DFT results

Sc2W3O12 (space group Pbcn) | r²SCAN shifted to the HSE06 gap | long-wavelength refractive index 1.78 | high-frequency dielectric constant 3.17 | n at 589 nm 1.81 | birefringence Δn at long wavelengths 0.009 | double refraction for 589 nm light 0.009 | V-number 34
Sr$_{6}$IrC$_{2}$N$_{7}$ (space group P2$_{1}$2$_{1}$2) | r²SCAN shifted to the HSE06 gap | long-wavelength refractive index 2.39 | high-frequency dielectric constant 5.73 | n at 589 nm 2.72 | birefringence Δn at long wavelengths 0.329 | double refraction for 589 nm light 0.568 | direct absorption onset at α = 1 μm⁻¹ 1.72 eV
La$_{2}$RbBr$_{6}$ (space group C2/m) | r²SCAN+rVV10 shifted to the HSE06 gap | long-wavelength refractive index 2.69 | high-frequency dielectric constant 7.22 | n at 589 nm 1.98 | birefringence Δn at long wavelengths 1.665 | double refraction for 589 nm light 0.149 | direct absorption onset at α = 1 μm⁻¹ 0.91 eV
Ca$_{3}$SiP$_{4}$ (space group Pnma) | r²SCAN shifted to the HSE06 gap | long-wavelength refractive index 3.19 | high-frequency dielectric constant 10.2 | n at 589 nm 4.20 | birefringence Δn at long wavelengths 0.275 | double refraction for 589 nm light 1.040 | direct absorption onset at α = 1 μm⁻¹ 2.10 eV